1. Ti3SBr7 [P3m1]: r²SCAN+U+rVV10 ab-plane hole mass 5.5 m0, c-axis hole effective mass 6.0 m0